DFT results

Q: What does strained cells' stresses (r²SCAN) give for KBaBiUO$_{7}$ (#74) (temperature: 900, bands: hse06, carriers: electrons, doping: 19)?
A: The longitudinal elastic stiffness given to AMSET is 168 GPa.

Task: estimate the r2SCAN meta-GGA result for In3Ga2N4As (R3m) (+1.5% uniaxial strain along [0001]).
Answer: lattice parameter a 3.534 Å, lattice parameter c 44.74 Å, density 6.331 g cm⁻³, average nearest-neighbor distance 2.093 Å, min. N–1NN distance 1.926 Å and maximum first-shell N–neighbour separation r$_{max}$ 2.196 Å

Task: estimate the DFT (PBEsol) result for MgNi$_{2}$Pd$_{9}$Te$_{2}$ (#123).
Answer: maximum magnetic moment on an individual atom 0.91 Bohr magnetons, magnetic polarization J 0.00 T, unsigned degree of spin polarisation at E$_{F}$ 0.00 % and energy change from FM to the most stable non-FM ordering -5 meV per magnetic atom

Q: What does r²SCAN+rVV10 shifted to the HSE06 gap give for RbLi2InBr6 (R-3)?
A: The n$_{o}$(589 nm) is 1.81 and the refractive index for 589 nm light polarised parallel to the c-axis is 1.78.

Q: What does r2SCAN meta-GGA give for Li$_{2}$HoSbS$_{4}$ (#10) (remark: 4f levels left out)?
A: The energy above the hull (EAH) is 30 meV/atom, the density is 4.38 g cm⁻³ and the DFT+SOC formation energy is -1.423 eV atom⁻¹.

Q: What does r²SCAN + spin-orbit coupling give for holes in HgZnS2 (P-4m2) (remark: The undoped crystal's own electrons and holes change the coefficient by 10 μV/K or more up to 10¹⁸ per cm³ at 900 K, and the second set's often at heavier doping and lower temperature too. Those values hang on the gap, and on giving electrons and holes the same relaxation time. r2SCAN usually makes a gap too narrow. HSE06 gives these bands a gap of 1.54 eV)?
A: The Seebeck coefficient at 600 K and a carrier concentration of 1e+18 cm⁻³ is 627 uV/K, the Seebeck coefficient at 600 K and a carrier concentration of 1e+19 cm⁻³ is 429 uV/K, the Seebeck coefficient at 600 K and a carrier concentration of 1e+20 cm⁻³ is 240 uV/K and the Seebeck coefficient at 600 K and a carrier concentration of 1e+21 cm⁻³ is 104 uV/K.

Q: What does r2SCAN meta-GGA give for Ca$_{4}$Mg$_{3}$Zn$_{2}$ (#12)?
A: The occupation n_3d per Zn atom is 10 and the barycentre of the filled part of the Zn 3d band referenced to the Fermi energy is -7.34 eV.

Q: What does r²SCAN+rVV10 give for WMoSe$_{2}$S$_{2}$ (#164)?
A: The energy above the hull (EAH) is 13 meV/atom, the E$_{coh}$ per atom is 5.15 eV atom⁻¹, the density is 7.19 g cm⁻³ and the DFT+SOC formation energy is -0.808 eV atom⁻¹.

Task: estimate the r²SCAN+rVV10 result for Cs$_{2}$HgO$_{2}$ (#139).
Answer: hole effective mass m$_{h}$* in the (001) plane 1.7 m₀ and m$_{h}$* along c 2.2 m₀

Task: estimate the r2SCAN meta-GGA result for the (111) surface of Ba3RuNb4O14F (P4bm).
Answer: surface energy per unit area 0.90 J m⁻²

Task: estimate the r2SCAN meta-GGA result for SrPtTeO$_{6}$ (#149) (remark: without LO-TO splitting).
Answer: highest phonon wavenumber at q = 0 (without LO–TO splitting) 676 cm-1

Q: What does r2SCAN meta-GGA give for rock-salt ScS?
A: The R at λ = 450 nm is 31 %, the R at λ = 550 nm is 67 %, the R at λ = 633 nm is 78 % and the R at λ = 650 nm is 80 %.

Task: estimate the r²SCAN+rVV10 result for AgIn$_{5}$Se$_{8}$ (#111) (at a temperature of 300 K).
Answer: median heat-carrier speed in the least thermally conductive direction 1.1 km s⁻¹ and median lifetime of phonons carrying heat along the worst-conducting direction 40 ps

Q: What does r2SCAN meta-GGA give for Y3Ga5 (Pnma) (remark: metallic, and in good metals electrons carry most of the heat)?
A: The bulk modulus divided by modulus of rigidity is 1.93, the P-wave velocity V$_{P}$ is 4.64 km s⁻¹, the shear sound velocity is 2.57 km s⁻¹, the average speed of sound is 2.86 km s⁻¹, the Debye temperature T$_{D}$ is 309 K and the κ$_{L}$,min is 0.71 W/m·K.

Q: What does r²SCAN and HSE06 give for Cu3GeO2(PO4)2 (P21/m)?
A: The vibrational frequency with the highest IR intensity is 1040 cm-1, the absolute infrared intensity of the most intense band is 2325 km/mol, the sum of IR intensities is 11380 km/mol and the highest infrared-active longitudinal optical mode frequency is 1170 cm-1.

Q: What does DFT (PBEsol) give for Ba$_{2}$AuO$_{2}$Br (#166) (remark: without LO-TO splitting)?
A: The highest phonon wavenumber at q = 0 (without LO–TO splitting) is 589 cm-1.

Q: What does r2SCAN meta-GGA give for cubic antiperovskite Mg$_{3}$AsN?
A: The calculated minimum vertical gap between the valence and conduction bands is 2.08 eV.

Task: estimate the r2SCAN meta-GGA result for PdPt$_{3}$Al$_{4}$ (#146).
Answer: free-carrier plasma energy without interband screening 3.03 eV, minimum principal-axis bare plasma energy ħω_p,min 2.83 eV, lowest plasmon frequency 21.27 eV, plasmonic figure of merit −ε′/ε″ at 633 nm 0.07, total solar absorptance of an opaque surface 46 % and daylight transmission at 10 nm thickness 28 %

Q: What does SevenNet-0 (machine-learned potential) give for Nb$_{2}$W$_{2}$CN$_{2}$ (#44) (remark: without LO-TO splitting)?
A: The highest phonon wavenumber at q = 0 (without LO–TO splitting) is 581 cm-1.

Q: What does HSE06 hybrid DFT give for a Sn atom occupying a Ga lattice site complexed with a Fe atom occupying a Ga lattice site in wurtzite GaN?
A: The magnetic moment (q = +1) is 5 Bohr magnetons and the magnetic moment (q = 0) is 4 Bohr magnetons.

Task: estimate the AM05 result for Sc2TiN (Immm) (on the lattice of Sc2ZrN).
Answer: density of electronic states g(E) within roughly 0.2 eV on either side of the Fermi level 0.918 states/eV per atom and mean carrier speed at the Fermi energy 2.125 10⁵ m/s

Q: What does r²SCAN+rVV10 give for the (102) surface of CaMnBi2 (P4/nmm) (ending in MnBi over Ca)?
A: The surface energy per unit area is 0.60 J m⁻².

Task: estimate the r2SCAN meta-GGA result for Li3CuCl6 (Cmc21).
Answer: ⟨V$_{Bader}$⟩(Li) 3.8 Å^3, ⟨V$_{Bader}$⟩(Cu) 13.4 Å^3 and ⟨V$_{Bader}$⟩(Cl) 32.0 Å^3

Q: What does r²SCAN + spin-orbit coupling give for Ti$_{3}$Co$_{2}$Rh (#123)?
A: The magnetization due to electron spin is 0.34 T.

Q: What does HISS give for K$_{2}$PuCl$_{6}$ (#164) (remark: doubtful)?
A: The electron band mass is 3.69 m₀.

Task: estimate the HSE06 + spin-orbit coupling result for GeSb$_{4}$S$_{7}$ (#11).
Answer: intrinsic conductivity normalised by the relaxation time τ at 900 K 0.00036 ×10¹⁸ per Ω m s

Q: What does PET-MAD-S 1.6 (machine-learned potential) give for Cd$_{2}$PtAg (#123)?
A: The G$_{VRH}$ is 29.75 GPa, the isotropic Young's modulus in the Voigt–Reuss–Hill (VRH) scheme is 80.59 GPa, the elastic tensor component C$_{11}$ is 133.0 GPa, the elastic tensor component C$_{12}$ is 64.77 GPa, the elastic tensor component C$_{13}$ is 82.87 GPa and the elastic tensor component C$_{33}$ is 105.4 GPa.

Task: estimate the r2SCAN meta-GGA result for SrPt$_{2}$ZnGa$_{2}$ (#164).
Answer: magnitude of e²qQ/h at the Zn site 8.89 MHz, maximum zinc nuclear quadrupole resonance (NQR) frequency 2.67 MHz, principal EFG component V$_{zz}$ at the Ga site 7.80 ×10²¹ V/m², η$_{Q}$(Ga) 0.00, magnitude of e²qQ/h at the Ga site 32.3 MHz and maximum gallium nuclear quadrupole resonance (NQR) frequency 16.1 MHz

Task: estimate the r2SCAN meta-GGA result for Sc$_{2}$PtGe (#11).
Answer: shear modulus G 55.9 GPa, tensile modulus 144 GPa, transverse contraction ratio 0.29, density 7.78 g cm⁻³, modulus of hydrostatic compression 109 GPa and universal anisotropy index A^U 0.80

Task: estimate the r2SCAN meta-GGA result for Y$_{2}$AgGa (#38).
Answer: magnetic polarization J 0.041 T and spin polarization at the Fermi level 21 %

Task: estimate the DFT (PBEsol) result for W substituting for Mo in MoMn2Ga (P4/mmm) (12.5% W).
Answer: lattice parameter a 2.975 Å, lattice parameter c 5.641 Å, avg. dopant–NN distance (14 neighbors) 2.697 Å and change in average atomic volume 0.136 %

Task: estimate the r2SCAN meta-GGA result for SrNiAl3 (Pnma).
Answer: C11 114 GPa, C12 34.7 GPa, C13 39.3 GPa, C22 140 GPa, C23 54.6 GPa and C33 135 GPa